Computed values

- CaNiNb2N4 [Cmcm, #63]: r2SCAN meta-GGA mean atoms-in-molecules (AIM) basin volume for Ca 11.0 Å^3, mean atoms-in-molecules (AIM) basin volume for Ni 9.2 Å^3, mean atoms-in-molecules (AIM) basin volume for Nb 10.3 Å^3, mean atoms-in-molecules (AIM) basin volume for N 12.0 Å^3
- EuPS3 [P2_1/c, #14]: r2SCAN meta-GGA mean atoms-in-molecules (AIM) basin volume for Eu 20.3 Å^3, mean atoms-in-molecules (AIM) basin volume for P 10.8 Å^3, mean atoms-in-molecules (AIM) basin volume for S 28.6 Å^3